Ag$_2$FeCuBi$_2$O$_8$ (P$\bar{4}$, No. 81) by DFT (LDA) → density of states within about 0.4 eV of the Fermi energy 0.411 states/eV per atom, spin polarisation in the vicinity of the Fermi level 20.88 %, maximum site-projected spin moment 2.591 μB
Sr3V0.5Mn1.5O7 (I4/mmm), random alloy by DFT-HSE06 → calculated bandgap energy 1.76 eV
Fe substituting for Al, Ga or In at the In$_{0.5}$Al$_{0.5}$P/In$_{0.5}$Ga$_{0.5}$P(001) interface, at a coverage of 1.55 × 10¹⁴ atoms cm⁻² by DFT-r2SCAN → dopant energy at the interface relative to that in bulk In$_{0.5}$Ga$_{0.5}$P 0.01 eV, dopant energy at the interface relative to that in bulk In$_{0.5}$Al$_{0.5}$P -0.07 eV, energy of partitioning from In$_{0.5}$Ga$_{0.5}$P into In$_{0.5}$Al$_{0.5}$P 0.08 eV, shift in band alignment of In$_{0.5}$Al$_{0.5}$P with respect to In$_{0.5}$Ga$_{0.5}$P 0.00 eV
C-type yttrium oxide, silicon-hafnium pair ($\mathrm{Si_{Y}}$–$\mathrm{Hf_{Y}}$) by DFT-r2SCAN → metastable double donor level (+2/+1) above E$_v$ 4.00 eV, metastable donor level (+1/0) above E$_v$ 3.23 eV